| Formula | Symmetry | Theory | Remark | Result |
|---|---|---|---|---|
| η-N₃Ta₂ | - | HSE06 + SOC | - | ratio of electrical conductivity to relaxation time at 300 K without doping 170 ×10¹⁸ per Ω m s; ratio of electrical conductivity to relaxation time at 600 K without doping 170 ×10¹⁸ per Ω m s; ratio of electrical conductivity to relaxation time at 900 K without doping 160 ×10¹⁸ per Ω m s |
| NbPt₂Sn₂Y | Pmn2₁, no. 31 | HSE06 + SOC | - | a-axis electrical conductivity per relaxation time σ/τ of the undoped material at 600 K 0.0013 ×10¹⁸ per Ω m s; a-axis electrical conductivity per relaxation time σ/τ of the undoped material at 900 K 0.046 ×10¹⁸ per Ω m s; intrinsic b-axis conductivity normalised by the relaxation time τ at 600 K 0.00023 ×10¹⁸ per Ω m s; intrinsic b-axis conductivity normalised by the relaxation time τ at 900 K 0.0077 ×10¹⁸ per Ω m s; c-axis electrical conductivity per relaxation time σ/τ of the undoped material at 600 K 0.00093 ×10¹⁸ per Ω m s; c-axis electrical conductivity per relaxation time σ/τ of the undoped material at 900 K 0.034 ×10¹⁸ per Ω m s |
| CrB-type strontium monosilicide | - | r2SCAN + SOC | The undoped crystal's own electrons and holes change the coefficient by 10 μV/K or more up to 10²¹ per cm³ at 300 K, up to 10²¹ at 600 K and up to 10²¹ at 900 K, and the second set's often at heavier doping and lower temperature too. Those values, of which some even have their sign reversed, hang on the overlap, and on giving electrons and holes the same relaxation time. r2SCAN can close a real gap | c-axis electrical conductivity per relaxation time σ/τ of the undoped material at 300 K 180 ×10¹⁸ per Ω m s; c-axis electrical conductivity per relaxation time σ/τ of the undoped material at 600 K 180 ×10¹⁸ per Ω m s; c-axis electrical conductivity per relaxation time σ/τ of the undoped material at 900 K 190 ×10¹⁸ per Ω m s |
| AuInO2 | R-3m | r2SCAN + SOC | The undoped crystal's own electrons and holes change the coefficient by 10 μV/K or more up to 10¹⁸ per cm³ at 300 K, up to 10²⁰ at 600 K and up to 10²⁰ at 900 K, and the second set's often at heavier doping and lower temperature too. Those values hang on the gap, and on giving electrons and holes the same relaxation time. r2SCAN usually makes a gap too narrow. HSE06 gives these bands a gap of 0.95 eV | ratio of electrical conductivity to relaxation time at 300 K without doping 0.072 ×10¹⁸ per Ω m s; ratio of electrical conductivity to relaxation time at 600 K without doping 1.3 ×10¹⁸ per Ω m s; ratio of electrical conductivity to relaxation time at 900 K without doping 4.2 ×10¹⁸ per Ω m s |